Computed values

Q: What does HSE06 give for DyYV2O8 (I-4m2, No. 119)?
A: The magnetic moment is 0.42 Bohr magnetons per atom.

Task: estimate the r2SCAN result for Y3Rh9Sn3P2 (P-62m, No. 189).
Answer: V/N 16.8 Å³ per atom

Task: estimate the HSE06 result for (H3O)BF4 (P-1, No. 2).
Answer: calculated bandgap 10.40 eV

Q: What does LDA give for Ca2TeCl2 (P-3m1)?
A: The formation energy is -2.44 eV per atom.

Task: estimate the PET-MAD-S 1.6 (machine-learned potential) result for a Sn atom occupying an In lattice site (Sn_In) in Pd2InSb (P-6m2, No. 187) (substitution level 1/8).
Answer: substitution energy 0.05 eV

Q: What does r2SCAN give for ZrCo6Ge6 (Immm)?
A: The unscreened Drude plasma frequency ħω_p is 3.00 eV, the smallest principal value of unscreened ħω_p is 1.72 eV, the lowest bulk plasmon energy is 19.66 eV, the solar energy absorption of an opaque layer is 47 %, the luminous transmittance of a 10 nm thick film is 28 % and the hyperbolic window width is 0.11 eV.

Task: estimate the r2SCAN result for RhPd5 (P-3m1, No. 164).
Answer: formation energy 0.02 eV per atom

Q: What does r2SCAN give for RuZnSn4 (I4/mcm, No. 140)?
A: The mean imaginary part of the interband dielectric function from 800 to 2500 nm is 26.

Q: What does r2SCAN give for Co3NiAlSi3 (Pm, No. 6) (remark: the magnetic order is undecided)?
A: The magnetic moment is 0.18 Bohr magnetons per atom.

Task: estimate the r²SCAN+U+rVV10 result for Cs4MnSb2Br12 (R-3m).
Answer: V/N 35.2 Å³ per atom

Task: estimate the r2SCAN result for NaGaCr2O8 (C2/m, No. 12).
Answer: first-neighbor distance r(Cr–O) 1.59 Å, first-neighbor distance r(Ga–O) 1.96 Å and first-neighbor distance r(Na–O) 2.42 Å

Q: What does r2SCAN give for Ag4Ga3 (R-3, No. 148)?
A: The unscreened Drude plasma frequency ħω_p is 5.22 eV, the smallest principal value of unscreened ħω_p is 5.01 eV, the lowest bulk plasmon energy is 10.43 eV, the quasi-static Q_LSPR (−ε_1/ε_2) at 633 nm is 1.0, the solar energy absorption of an opaque layer is 22 % and the luminous transmittance of a 10 nm thick film is 18 %.

Task: estimate the MACE-MPA-0 (machine-learned potential) result for ZrIr8 (I4/mmm).
Answer: bulk elastic modulus 349 GPa

Q: What does r²SCAN+rVV10 give for MgHgSe2 (I-42d, No. 122)?
A: The bulk elastic modulus is 52 GPa.

Q: What does r²SCAN+rVV10 give for CsSmTe2 (R-3m, No. 166) (remark: 4f levels left out)?
A: The E_hull is 0.0 meV per atom, the density is 5.57 g/cc and the ΔE_f with SOC is -1.668 eV per atom.

Task: estimate the r²SCAN+rVV10 result for a film of Ag2F(10-10) on CuGaO2(01-12) (remark: this method failed a lab check: work of separation).
Answer: work per unit area to separate the interface into two free surfaces 1.59 J m-2

Task: estimate the r2SCAN result for CsCd(NO2)3 (R3, No. 146).
Answer: Fröhlich coupling constant α for electrons 16.6, hole Fröhlich coupling constant 6.66 and effective longitudinal optical phonon frequency 28 meV

Q: What does r2SCAN give for BaPdCuSi (R3m) (remark: metallic, and in good metals electrons carry most of the heat)?
A: The electronic part of the thermal conductivity at room temperature derived from the electrical resistivity via the W–F law is 33 W/(m·K), the ratio of bulk to shear moduli (K/G) is 2.62, the speed of sound (longitudinal) is 4.01 km s⁻¹, the transverse sound velocity is 2.02 km s⁻¹, the v_m is 2.26 km s⁻¹, the Debye temperature T_D is 240 K and the lower limit of lattice thermal conductivity is 0.57 W/(m·K).

Task: estimate the r2SCAN result for Ca2CmO4 (Pbam).
Answer: E(VB) − E(VB−1) in the spin channel of the valence-band maximum 0.00 eV

Task: estimate the HSE06 + spin-orbit coupling result for electron carriers in BaCu2GeSeS3 (P1, No. 1).
Answer: Seebeck coefficient (1e+18 cm⁻³ doping, 900 K) -531 μV K⁻¹, Seebeck coefficient (1e+19 cm⁻³ doping, 900 K) -334 μV K⁻¹ and Seebeck coefficient (1e+20 cm⁻³ doping, 900 K) -155 μV K⁻¹

Task: estimate the r2SCAN result for Ag6AuSn2 (C2/c, No. 15).
Answer: density of states at the Fermi level with spin-orbit coupling 0.28 per eV per atom

Q: What does r²SCAN+rVV10 shifted to the HSE06 gap give for Ba3In2As4 (C2/m)?
A: The calculated onset energy in excess of the band gap E_g is 0.27 eV, the direct-transition absorption onset at α = 10 × 10⁴ cm⁻¹ is 1.95 eV, the α_direct at λ = 589 nm is 26 per μm and the ideal PCE at 0.5 μm absorber thickness (direct transitions only) is 10.6 %.

Task: estimate the r2SCAN result for MoIn4 (Im-3m, No. 229).
Answer: molybdenum 4d density of states at the Fermi energy per eV per molybdenum atom 0.19, indium 5s density of states at the Fermi energy per eV per indium atom 0.002 and indium 5p density of states at the Fermi energy per eV per indium atom 0.034

Q: What does r2SCAN give for Ca3InN3 (P21/c)?
A: The mean Bader atomic volume of calcium is 13.4 Å^3, the mean Bader atomic volume of indium is 17.3 Å^3 and the mean Bader atomic volume of nitrogen is 19.5 Å^3.

Task: estimate the r²SCAN+rVV10 result for CsMgSbS3 (P2_1/m, No. 11).
Answer: electron effective mass m* 0.56 m0

Q: What does r2SCAN give for Th3P4-type La3Te4?
A: The ħω_p is 2.0 eV, the square root of the mean-square Fermi velocity is 0.22 ×10⁶ m/s, the N_↑(E_F) + N_↓(E_F) is 1.03 per eV per atom, the Eliashberg coupling constant λ is 0.90, the λ_tr is 0.88 and the phonon energy at which the cumulative transport electron-phonon coupling reaches half its total is 8.0 meV.

Task: estimate the r²SCAN+rVV10 result for Pbca HfO2(011) on P-6m2 WC(11-20) (remark: an idealized interface; this method failed its lab check).
Answer: frozen-ion inverse interfacial capacitance 0.5 m²/F and added EOT (electronic response only) 0.2 Å

Q: What does r2SCAN give for the (0001) surface of Sc6RhTe2 (P-62m) (ending in Sc3Te2 over Sc3Rh and, on the other side, ending in Sc3Rh over Sc3Te2)?
A: The average surface energy of the two slab faces is 1.18 J m-2 and the mean tensile surface stress τ (in-plane average) is 0.8 N/m.

Task: estimate the r2SCAN result for AuGe13Si17P (P1, No. 1).
Answer: density of states at the Fermi energy 0.11 per eV per atom

Task: estimate the r2SCAN result for ErLu2N3 (P-3m1).
Answer: first-neighbor distance r(Lu–N) 2.38 Å and first-neighbor distance r(Er–N) 2.40 Å

Q: What does r²SCAN+rVV10 give for amorphous Al54Hf32Zr14 oxide (remark: a learned potential made the glass)?
A: The glass-limit thermal conductivity at room temperature from Cahill's formula is 1.1 W/(m·K), the glass-limit thermal conductivity from Cahill's formula for T ≫ Θ_D is 1.3 W/(m·K), the longitudinal speed of sound is 5.92 km s⁻¹ and the transverse sound speed c_T is 3.10 km s⁻¹.

Q: What does HISS give for Fe9Ge (C2/m)?
A: The magnetic moment is 2.49 Bohr magnetons per atom.